PET-MAD-S 1.6 (machine-learned potential) gives MoTi3S6Se2 (C2/m) a volume of the unit cell (24 atoms) of 473.3 Å³.

rev-vdW-DF2 gives 2H-TaS2 (P63/mmc) a cell volume V (Z = 2) of 117.3 Å³.

r2SCAN+D3(BJ) predicts that AgBiOS (P4/nmm) has a unit cell volume (8 atoms) of 140.3 Å³.

HSE06 predicts that ordered PbSn0.5Ge0.5Te2 (Cm) has a conventional cell volume (16 atoms) of 521.1 Å³.

r²SCAN gives Zr2GeAs3 (Pmc21) a unit cell volume of 228.5 Å³ and a number of atoms in the cell of 12.

AM05 gives LaCd2SnGe (I4mm) a volume of the conventional unit cell (10 atoms) of 242.4 Å³ and a volume per atom of 24.24 Å³.

RPBE gives KNbO3 (Pm-3m) a unit cell volume of 66.77 Å³ and a number of atoms in the cell of 5.

r²SCAN predicts that BaBi4Ti4O15 (P1) has a volume of the conventional unit cell (Z = 2) of 642.2 Å³.

r2SCAN0 predicts that montebrasite (LiAl(PO4)(OH)) has a cell volume V of 157.9 Å³, a number of atoms in the cell of 18 and a volume per atom of 8.770 Å³.

GFN1-xTB (tight binding) gives Bi2Te3 (Fdd2) (remark: doubtful: it relaxed to a cell whose proportions differ from the given one's by over 8%) a unit cell volume (40 atoms) of 1159 Å³.

r2SCAN+rVV10 gives TaRhSn (P63/mmc) a cell volume (Z = 2) of 102.1 Å³.

MACE-MPA-0 (machine-learned potential) predicts that Ga4PSb3 (Amm2) has a conventional cell volume (16 atoms) of 439.4 Å³.

LDA predicts that MgTiIr2 (Fm-3m) has a unit cell volume of 224.5 Å³ and a number of formula units Z of 4.

r²SCAN gives La12AlGe5 (Immm) a cell volume V (36 atoms) of 1111 Å³.

PBEsol predicts that ordered Hg0.25Zn0.75Te0.75S0.25 (Cm) has a cell volume V (16 atoms) of 433.5 Å³.

r²SCAN gives Y3InSbAsTe2 (R3m) a unit cell volume (hexagonal axes, Z = 3) of 724.6 Å³.

r²SCAN gives CSi9 (Cm) a unit cell volume of 355.9 Å³ and a number of atoms in the cell of 20.

MACE-MPA-0 (machine-learned potential) gives WTa (Cmmm) a unit cell volume of 67.95 Å³ and a number of formula units Z of 2.

r²SCAN gives ZrMnFe (P3m1) a volume of the conventional unit cell of 187.1 Å³ and a number of atoms in the cell of 12.

r²SCAN predicts that V5Sn2Sb (I4/mcm) has a cell volume V of 573.8 Å³ and a number of formula units Z of 4.

SevenNet-l3i5 (machine-learned potential) predicts that WP (P-6m2) has a conventional cell volume of 28.93 Å³ and a number of atoms in the cell of 2.

r²SCAN gives Lu3InC (P63/mmc) a unit-cell volume (Z = 2) of 221.8 Å³ and a volume per atom of 22.18 Å³.

r²SCAN predicts that CsGa4O(OH)3F8 (Pm) has a unit-cell volume of 682.8 Å³ and a number of formula units Z of 3.

PBE+D3(BJ) gives VOCl (Pmmn) a volume of the conventional unit cell (Z = 2) of 96.75 Å³.